Calculated properties

Rb2TiF4Cl2 (space group C2/m, #12) | hybrid DFT (HSE06) | frequency of the lowest Γ-point optical mode (negative values denote imaginary frequencies): 38.32 cm-1
Ba3V4(PO4)6 (space group P21, #4) | r²SCAN+U | distance to the convex hull: 0.0 meV per atom | mass density: 4.03 g/cc
IrVO5 (space group C2/c), (001) surface, ending in half a plane of Ir over O | DFT (r2SCAN) | half the trace of the surface stress tensor (tensile positive): -0.8 N/m
La2Rh3AgGe4 (space group P-4m2, #115) | DFT (r2SCAN) | V/N: 19.2 Å^3/atom
AgCuHgSnS4 (space group I-4, #82) | Boltzmann equation in r²SCAN (remark: without scattering by electrons) | max-to-min anisotropy ratio of the phonon thermal conductivity at 300 K from r²SCAN BTE calculations: 1.23 | lattice thermal conductivity along the least conductive direction at 300 K (BTE, r2SCAN): 0.86 W m⁻¹ K⁻¹ | isotropic average of the lattice thermal conductivity at 300 K at the r2SCAN level: 0.993 W m⁻¹ K⁻¹
magnesium hexafluorostannate (space group R-3, #148) | DFT (r2SCAN) | V/N: 13.4 Å^3/atom
Mo10B5C (space group P2), close pair | hybrid DFT (HSE06) (remark: doubtful: it includes the strain energy of another functional's geometry) | E(pair) − E(isolated defects): -0.476 eV
BaNiLiGa (space group R3m, #160) | DFT (r2SCAN) (remark: without LO-TO splitting) | top zone-centre optical mode: 403 cm-1
RbLi2F3 (space group I4/mmm, #139) | DFT (r2SCAN) | V/N: 12.1 Å^3/atom
BaAg2TiS4 (space group I222, #23) | r²SCAN + spin-orbit coupling (remark: The undoped crystal's own electrons and holes change the coefficient by 10 μV/K or more up to 10¹⁸ per cm³ at 600 K and up to 10¹⁹ at 900 K, and the second set's often at heavier doping and lower temperature too. Those values hang on the gap, and on giving electrons and holes the same relaxation time. r2SCAN usually makes a gap too narrow. HSE06 gives these bands a gap of 1.25 eV) | intrinsic electron or hole concentration at 300 K: 2e+14 per cm³ | intrinsic electron or hole concentration at 600 K: 1.9e+17 per cm³ | intrinsic electron or hole concentration at 900 K: 2.7e+18 per cm³
CaAu2Al (space group R-3m), Mg substituting for Ca, 1 in 8 | hybrid DFT (HSE06) | substitution energy E_sub: 1.21 eV
non-crystalline SiN0.429 (2.320 g/cc) | r²SCAN+rVV10 (remark: a learned potential made the glass) | E: 131 GPa | average number of nearest neighbors per atom: 3.70 | mean bond length ⟨d⟩: 2.092 Å | E_form: -0.343 eV/atom | pressure: -4.6 GPa
Li2ThI6 (space group P-31c, #163) | r²SCAN+rVV10 | distance to the convex hull: 0.0 meV per atom | crystal binding energy relative to isolated atoms: 3.43 eV/atom | mass density: 5.02 g/cc | ΔH_f (incl. SOC): -1.381 eV/atom
BaCa2MoO6 (space group R-3, #148) | DFT (r2SCAN) | B/G: 1.98 | longitudinal elastic wave velocity (v_l): 5.85 km/s | transverse acoustic velocity: 3.22 km/s | average sound velocity: 3.58 km/s | characteristic Debye temperature Θ: 419 K | minimum lattice thermal conductivity: 1.1 W m⁻¹ K⁻¹
NaLiTlBr3 (space group P21/m, #11) | r²SCAN+rVV10 | zz component of the Na electric-field-gradient tensor in its principal axis system: -0.128 ×10²¹ V/m² | EFG asymmetry parameter η at the Na site: 0.93 | abs(C_Q) for Na: 0.321 MHz | highest Na NQR frequency: 0.182 MHz | zz component of the Li electric-field-gradient tensor in its principal axis system: 0.036 ×10²¹ V/m² | EFG asymmetry parameter η at the Li site: 0.25
Ba3CaBi2O9 (space group P-3m1, #164), conduction electrons | r²SCAN + spin-orbit coupling (remark: The undoped crystal's own electrons and holes change the coefficient by 10 μV/K or more up to 10¹⁸ per cm³ at 600 K and up to 10¹⁹ at 900 K, and the second set's often at heavier doping and lower temperature too. Those values hang on the gap, and on giving electrons and holes the same relaxation time. r2SCAN usually makes a gap too narrow. HSE06 gives these bands a gap of 1.38 eV) | 600 K Seebeck coefficient when doped to 1e+18 carriers per cubic centimeter: -360 μV/K | 600 K Seebeck coefficient when doped to 1e+19 carriers per cubic centimeter: -214 μV/K | 600 K Seebeck coefficient when doped to 1e+20 carriers per cubic centimeter: -74 μV/K
PrZnSbO (space group P4/nmm, #129) | DFT (r2SCAN) | mass density: 6.75 g/cc | energy above the lowest-energy combination of other phases: -56 meV per atom
Pt9CdIn2 (space group P-3m1, #164) | DFT-PBEsol | V/N: 15.9 Å^3/atom
non-crystalline Si37.1La3.2O20.9N38.8 | r²SCAN+rVV10 (remark: a learned potential made the glass; this method failed its lab check; its conductivities tend to be low) | thermal conductivity at 600 K from Allen-Feldman theory: 1.39 W m⁻¹ K⁻¹
molybdenum mononitride (space group P63/mmc, #194) | DFT (r2SCAN) | ρλ along the worst axis: 25.1 ×10⁻¹⁶ Ω m²
Na4CuO3 (space group Cc, #9) | DFT (r2SCAN) | hole mass 7° off the a-axis: 2.6 m0 | b-axis hole effective mass: 10 m0 | hole effective mass at 7° from the normal to the ab plane: 39 m0
CrSb2S6 (space group C2/m), at 300 K | r²SCAN+rVV10 | median v_g of heat-carrying phonons along the direction of lowest κ: 1.6 km/s | median phonon scattering time for heat-carrying modes in the direction of poorest heat conduction: 71 ps
K2TlBr3 (space group Immm) | r²SCAN+rVV10 | V/N: 35.3 Å^3/atom
Ca3Mn2Si3O12 (space group I41/a) | r²SCAN+U shifted to the HSE06 gap | n_o(589 nm): 1.89 | refractive index n in the crystallographic c direction at λ = 589 nm: 1.88
HfPtAl5 (space group P4/mmm, #123) | DFT (r2SCAN) | ⟨q_Bader⟩(Hf): 0.84 e | ⟨q_Bader⟩(Pt): -4.45 e | ⟨q_Bader⟩(Al): 0.72 e
CoPtNi2Ag4 (space group I4mm) | hybrid DFT (HSE06) | DOS within ~0.2 eV of E_F: 0.315 states/eV per atom | spin polarization near the Fermi level: -20.91 % | maximum atom-resolved spin moment: 2.510 Bohr magnetons
YF3(101) [Pnma] with a BaTiF6(10-10) [R-3m] overlayer | r²SCAN+rVV10 with HSE06 band edges | valence band offset ΔE_v (positive if lower in the substrate): -0.276 eV | conduction band offset ΔE_c (positive if lower in the substrate): -3.95 eV
sodium fluorotitanate (space group P321, #150), conduction electrons | HSE06 + spin-orbit coupling (remark: The electrons are so heavy that they may hop rather than move in bands, which the calculation assumes) | 300 K Seebeck coefficient when doped to 1e+18 carriers per cubic centimeter: -782 μV/K | 300 K Seebeck coefficient when doped to 1e+19 carriers per cubic centimeter: -584 μV/K | 300 K Seebeck coefficient when doped to 1e+20 carriers per cubic centimeter: -385 μV/K | 300 K Seebeck coefficient when doped to 1e+21 carriers per cubic centimeter: -187 μV/K
NiScF5 (space group C2/c), at 300 K | r²SCAN+U | median v_g of heat-carrying phonons along the direction of lowest κ: 2.0 km/s | median phonon scattering time for heat-carrying modes in the direction of poorest heat conduction: 1.4 ps
TiMoN2 (110) surface (space group P4/mmm, #123) | DFT (r2SCAN) | WF: 3.38 eV
C14H12MnN2O4S (space group P-1) | r²SCAN+rVV10 | shear modulus: 8.7 GPa | E: 22.4 GPa | Poisson coefficient: 0.29 | mass density: 1.80 g/cc | hydrostatic bulk modulus: 16.6 GPa | universal anisotropy index A^U: 1.7
RbHg2Br5 (space group P21/m, #11) | r²SCAN+rVV10 | average Bader volume per Rb atom: 31.0 Å³ | average Bader volume per Hg atom: 25.0 Å³ | average Bader volume per Br atom: 37.0 Å³